{"formula": "MoHS", "sg": "P21/m, No. 11", "xc": "r2SCAN+rVV10", "imaginary part of the interband dielectric function at 3 eV": 8.2, "imaginary part of the interband dielectric function at 5 eV": 7.4}
{"formula": "BaCuSeF", "sg": "P4/nmm, No. 129", "case": "Cu-site Pm (Pm(Cu))", "xc": "DFT-HSE06", "remark": "4f levels left out", "(2−/−) charge transition level above the VBM [eV]": 2.32, "(2−/−) charge transition level below the CBM [eV]": 0.23}
{"formula": "Pb2B2O5", "sg": "P1, No. 1", "xc": "DFT-r2SCAN", "refractive index for light polarized at θ = 71° from z and φ = −172° from x": 2.000, "refractive index for light polarized at θ = 62° from z and φ = 88° from x": 2.047, "refractive index for light polarized at θ = 35° from z and φ = −52° from x": 2.076}
{"formula": "V2WRu9", "sg": "R3m", "case": "99Ru Mössbauer spectrum", "xc": "DFT-r2SCAN", "average isomer shift relative to Ru metal [mm/s]": 0.07}
{"formula": "NaUPd6", "sg": "P4/mmm, No. 123", "xc": "DFT-r2SCAN", "N(EF) with SOC [per eV per atom]": 0.70}
{"formula": "Y2Pt3ZnAl4", "sg": "P-4m2, No. 115", "xc": "DFT-r2SCAN", "Al 3p electron count per atom (filled states)": 2.4, "occupied Al 3p band centre relative to EF [eV]": -3.30}
{"formula": "CsCo2P2", "sg": "I4/mmm, No. 139", "xc": "DFT-r2SCAN", "3d-projected local density of states at the Fermi level per eV per cobalt atom": 0.54, "3p-projected local density of states at the Fermi level per eV per phosphorus atom": 0.29}
{"formula": "ZrMn2Ir3", "sg": "P-3m1", "xc": "DFT-r2SCAN", "ρ [g/cc]": 14.08, "decomposition energy (negative if stable) [meV per atom]": 107, "cohesive energy Ec [eV/atom]": 6.15, "total DOS at the Fermi energy [per eV per atom]": 0.47}
{"formula": "Sr2Co(CO3)F5", "sg": "P21/c, No. 14", "xc": "r2SCAN+U shifted to the HSE06 gap", "n(0)": 1.62, "optical permittivity ε_opt": 2.62, "refractive index at 589 nm": 1.64, "Δn (long-wavelength limit)": 0.139, "double refraction for 589 nm light": 0.158, "Abbe number Vd": 42}
{"formula": "CaAg3Au", "sg": "I4mm, No. 107", "xc": "DFT-r2SCAN", "bare plasma frequency ωpl [eV]": 5.36, "r.m.s. Fermi speed [×10⁵ m/s]": 7.86, "bulk resistivity × electron mean free path [×10⁻¹⁶ Ω m²]": 15.2, "minimum unscreened plasma frequency [eV]": 4.59, "ωp,max [eV]": 6.64, "product of resistivity and electron mean free path along the most favourable axis [×10⁻¹⁶ Ω m²]": 10.0}
{"formula": "Al2Te2Se", "sg": "Imm2, No. 44", "xc": "r2SCAN+rVV10, quasi-harmonic to first order", "average linear CTE at 300 K (r2SCAN) [10⁻⁶/K]": 8.8, "r2SCAN average linear TEC in the range 300–1000 K [10⁻⁶/K]": 9.3, "mode-averaged Grüneisen parameter at 300 K calculated with the r²SCAN functional": 0.58, "isochoric temperature derivative of pressure at 300 K from r2SCAN [MPa/K]": 0.74}
{"formula": "In2Ga3Al2P7", "sg": "R3m, No. 160", "xc": "DFT-PBEsol", "bulk elastic modulus [GPa]": 79}
{"formula": "La3Co3Sb", "sg": "P21/m, No. 11", "case": "Sb-121 Moessbauer spectrometry", "xc": "DFT-r2SCAN", "δ(Sb) relative to InSb [mm/s]": 1.18, "eQV_zz(Sb) [mm/s]": 2.61, "principal EFG component Vzz at the Sb site [×10²¹ V/m²]": -5.96, "Sb quadrupolar asymmetry parameter ηQ": 0.32}
{"formula": "InAlP2", "sg": "P-4m2, No. 115", "case": "bands: hse06, direction: fastest, kelvin: 300, field: 100, length: 50", "xc": "ensemble Monte Carlo (on r2SCAN's valleys corrected by HSE06)", "Monte Carlo electron mobility along the field [cm²/Vs]": 420}
{"formula": "Sc6Sn2O", "sg": "Fm-3m, No. 225", "case": "neutral Sc vacancy defect (Vac(Sc)), 36-atom cell", "xc": "DFT-HSE06", "electronic density of states near the Fermi level (within about 0.4 eV) [states/eV per atom]": 0.884}
{"formula": "Sr3BiN", "sg": "P63/mmc, No. 194", "xc": "r2SCAN+rVV10 and r2SCAN", "conduction-band Fröhlich electron–phonon coupling constant": 0.541, "electron polaron binding energy Ep [meV]": 13, "electron-polaron mass m_pol [m0]": 0.11, "αh": 0.767, "hole-polaron binding energy Eb [meV]": 18, "polaron-renormalised hole mass [m0]": 0.21}